Computed values

HISS gives WZn2MgAs4 [I-42m] a unit cell volume of 380.6 Å³ and a number of formula units Z of 2.